crystal & space group & case & functional & remark & result \\
\hline
Sn2Sr3O7 & Cmcm, no. 63 & - & r²SCAN & - & conduction-band effective mass along c 0.34 m_0; electron effective mass along b 0.37 m_0; electron effective mass along the a axis 0.66 m_0 \\
Bi2Sc4O & I4/mmm, no. 139 & - & r2SCAN+rVV10 & - & density 6.99 g/cm³; E_coh 4.93 eV per atom; Fermi-level density of states 0.51 per eV per atom \\
RhMnLa2O6 & C2/m, no. 12 & - & HSE06 & - & magnitude of the largest Mn magnetic moment within atomic spheres 3.30 Bohr magnetons \\
hexagonal LiBH4 & P63mc & - & r²SCAN & - & Bader partial charge averaged over Li sites 0.91 e; Bader partial charge averaged over B sites 1.77 e; Bader partial charge averaged over H sites -0.67 e \\
CoI3 & R-3, no. 148 & at a pressure of 3 GPa & rVV10 & - & lowest zone-center optical phonon frequency (negative if imaginary) 66.20 1/cm \\
Hg2Cd2SeTe3 & P-4m2, no. 115 & - & vdW-DF2 & - & arithmetic mean of the Voigt and Reuss shear moduli 10.03 GPa; modulus of elasticity (Hill average) 27.02 GPa; C11 46.07 GPa; C12 17.18 GPa; C13 25.39 GPa \\
zircon-type TbAsO4 & - & - & r²SCAN & 4f levels left out & energy above the convex hull 0.0 meV per atom; density 6.23 g/cm³ \\
InCuMgTe3 & Cm, no. 8 & - & N12 & - & electron band mass 0.08 m_0 \\
Ge3TeSe2 & P3m1 & - & r2SCAN+rVV10 shifted to the HSE06 gap & - & ordinary refractive index at 589 nm 6.05; index of refraction along c at a wavelength of 589 nm 5.80 \\
zinc-blende BePo & F-43m & - & the study of doping limits (r2SCAN, against HSE06's band edges) & - & upper limit of the Fermi level under n-type doping, measured down from the CBM 0.96 eV; lowest Fermi level attainable by p-type doping, referenced to the VBM -0.86 eV \\
ScHfCN & R3m & - & r²SCAN & - & total magnetic moment per atom 0.00 μB/atom \\
Cs4HTeCl & I4mm, no. 107 & - & HSE06 & - & calculated electronic band gap 2.75 eV \\
Ga2Pt9Zr & P4/mmm, no. 123 & - & r²SCAN & - & interband contribution to ε2 at 0.5 eV 25; interband contribution to ε2 at 0.75 eV 27; interband contribution to ε2 at 1 eV 30; interband contribution to ε2 at 1.25 eV 28; interband contribution to ε2 at 1.5 eV 27; interband contribution to ε2 at 2 eV 32 \\
PaCeNa2S4 & P2/m, no. 10 & - & r²SCAN & - & enthalpy of formation -1.88 eV per atom \\
Ru2MgO6 & P-31m, no. 162 & - & r2SCAN and HSE06 & - & highest polar LO phonon frequency 739 1/cm \\
Cu3Pt2Fe2 & C2/m, no. 12 & - & r²SCAN & - & Fe spin moment magnitude (with SOC) 3.18 Bohr magnetons; Pt spin moment magnitude (with SOC) 0.31 Bohr magnetons; total ms (with SOC) 6.91 μB per formula unit \\